Formula  Symmetry  Case  Theory  Remark  Result  lab value
Mg3TeO5  P21  -  the learned potential PET-MAD, at its own relaxed structure and not DFT's  -  mean atomic volume of the MLFF-optimized structure 12.47 Å^3/atom; formation energy from a machine learning potential at its own optimized geometries -2.304 eV per atom; energy relative to competing phases from a machine-learning potential at its own optimized geometries 79 meV atom⁻¹  -
Na2Pu2O7  C2/m  -  DFT (r2SCAN)  -  E_f -2.60 eV per atom  -
IrY4Te2S  P2/m  -  r2SCAN+rVV10  -  intraband plasma frequency 2.77 eV; rms band velocity at the Fermi level 3.66 ×10⁵ m/s; ρλ 24.7 ×10⁻¹⁶ Ω m²; plasma frequency along the direction where it is lowest 2.49 eV; Drude plasma energy (maximum over directions) 2.99 eV; figure of merit ρλ along the optimal transport axis 21.2 ×10⁻¹⁶ Ω m²  -
cubic V3Sb (100)/orthorhombic BeSiN2 (010) junction  -  -  r2SCAN+rVV10  this method failed a lab check: work of separation  W_sep 3.06 J/m²  -
VMn3O6  Cmc21  -  r2SCAN+U  -  volume 11.6 Å^3/atom  -
zinc-blende GaN  F-43m  -  hybrid DFT (HSE06)  -  theoretical E_gap 3.00 eV  band gap 3.23 eV (zincblende, direct, modulated photoreflectance)
IrSrNa2O4  I-4m2  -  hybrid DFT (HSE06)  -  theoretical E_gap 2.42 eV  -
TlCs2Cl3  Immm  -  DFT (r2SCAN)  -  electron band mass 0.72 m0  -
AlGa2InP4  I-4  point defect Sn_Al, on 1 of 5 sublattice sites  vdW-DF-C09  -  theoretical maximum bandgap in the neighbourhood of the Fermi energy 1.456 eV; theoretical energy gap between occupied and unoccupied states 0.000 eV  -
cubic MnCsF3  Pm-3m  -  hybrid DFT (HSE06)  -  theoretical E_gap 6.08 eV  -
BaC2O2N2  R-3c  at 300 K  DFT (r2SCAN)  -  a-axis lattice thermal conductivity of a single 100 nm grain 1.3 W m-1 K-1; intragranular κ_lat along the b axis (grain size 100 nm) 1.3 W m-1 K-1; κL ∥ c (within one 100 nm grain) 0.94 W m-1 K-1  -
CaSrGe  Pnma  -  DFT (r2SCAN)  -  electron m* (∥ b) 0.13 m0; electron mass parallel to the c-axis 0.60 m0; electron effective mass along a 0.83 m0  -
Ba3NiRu2Ir3As6  F222  -1.2% biaxial strain in the (100) plane  SOGGA  -  density of states within about 0.4 eV of the Fermi energy 0.571 states/eV per atom  -
KHfS2F  P21/m  S on F's site  hybrid DFT (HSE06)  -  transition level (3+/+) above Ev 0.25 eV; transition level (3+/+) below Ec 2.50 eV; transition level (+/-) above Ev 1.77 eV; transition level (+/-) below Ec 0.97 eV  -
SiSe2  P21/c  point defect As_Se, 4e site, x = 0.49, y = 0.19, z = 0.73, in the growth limit that most favours the defect  r2SCAN+rVV10 with HSE06 band edges  -  formation energy in the +1 charge state with the Fermi level at the valence band maximum 0.46 eV; formation energy in the 0 charge state with the Fermi level at the valence band maximum 1.07 eV; formation energy in the -1 charge state with the Fermi level at the valence band maximum 2.71 eV  -
InPdMo4N2 (001) surface  P2/m  -  DFT (r2SCAN)  -  work function 4.50 eV  -